First-principles data

Within PBE+D3(BJ), Hf3S4Se2 (space group P-3m1) is found to have a unit-cell volume of 201.8 Å³ and a number of atoms in the cell of 9. Within MACE-MPA-0 (machine-learned potential), Gd2CoGa4Al4 (space group P4/mmm) is found to have a unit cell volume (Z = 1) of 201.6 Å³ and a volume per atom of 18.33 Å³. Within DFT (PBEsol), CuMg₂ (space group P6₂22) is found to have a volume of the unit cell (18 atoms) of 317.5 Å³. Within r²SCAN+rVV10, Pb₄SSe₃ (space group Pmmm) is found to have a conventional cell volume of 226.2 Å³ and a number of atoms in the cell of 8. Within r²SCAN+rVV10, BaY2Se4 (space group Pnma) is found to have a unit cell volume (28 atoms) of 803.9 Å³ and a volume per atom of 28.71 Å³. Nb₂TiN₃ (space group C2/c) was studied in r2SCAN meta-GGA, where its cell volume equals 248.5 Å³ and its number of formula units Z equals 4. Within DFT (PBE), GaFe₃Ti₂ (space group P6₃/mmc) (remark: doubtful) is found to have a unit-cell volume (12 atoms) of 159.2 Å³. Within HSE06 hybrid DFT, AuKH₂ (space group Immm) is found to have a volume of the unit cell (16 atoms) of 308.8 Å³. Within r2SCAN meta-GGA, CaSn2Ge (space group P4/mmm) is found to have a volume of the conventional unit cell of 97.72 Å³ and a number of formula units Z of 1. RhAgK₂Cl₆ (space group Fm-3m) was studied in OFR2, where its cell volume V equals 955.8 Å³ and its number of formula units Z equals 4. calcite-type scandium borate was studied in SCAN, where its unit cell volume (hexagonal axes) equals 298.5 Å³ and its number of atoms in the cell equals 30. bismuth niobate (space group P2/c) was studied in r²SCAN+rVV10, where its cell volume equals 156.7 Å³, its number of formula units Z equals 2 and its volume per atom equals 13.06 Å³. NiNaCs₂Br₆ (space group P-3m1) was studied in r²SCAN+U+rVV10, where its cell volume V equals 313.5 Å³, its number of formula units Z equals 1 and its volume per atom equals 31.35 Å³. Within DFT (PBE), Zn₂HgSSe₂ (space group Imm2) is found to have a volume of the conventional unit cell of 295.5 Å³ and a number of atoms in the cell of 12. Ni₂ScGe₂ (space group I4/mmm) was studied in r2SCAN meta-GGA, where its unit cell volume (Z = 2) equals 148.8 Å³. Au₂₀Co₁₈Ge₃ (space group P-3) was studied in r2SCAN meta-GGA, where its volume of the unit cell equals 596.6 Å³ and its number of atoms in the cell equals 41. NaLi3BaTe3 (space group Pmm2) was studied in DFT (PBEsol), where its unit cell volume (8 atoms) equals 218.2 Å³ and its volume per atom equals 27.28 Å³. silver tantalate (space group R-3c) was studied in DFT-LDA, where its cell volume (hexagonal axes) equals 350.0 Å³ and its number of formula units Z equals 6. Within AM05, iodargyrite (silver iodide) is found to have a unit cell volume of 137.4 Å³ and a number of atoms in the cell of 4. Within DFT-LDA, rock-salt HgSe (space group Fm-3m) is found to have a unit cell volume of 178.3 Å³, a number of atoms in the cell of 8 and a volume per atom of 22.28 Å³. Within r²SCAN+rVV10, anatase TiO2 (space group I41/amd) is found to have a unit-cell volume of 135.8 Å³, a number of atoms in the cell of 12 and a volume per atom of 11.32 Å³. IrTbSi₃ (space group I4mm) was studied in r2SCAN meta-GGA, where its conventional cell volume (10 atoms) equals 170.6 Å³. CeFeSi-type TiTbGe was studied in DFT (PBE), where its cell volume V equals 127.8 Å³, its number of formula units Z equals 2 and its volume per atom equals 21.30 Å³. RhIr₂Te₃S₆ (space group C2/m) was studied in DFT (PBEsol), where its unit cell volume (24 atoms) equals 501.7 Å³.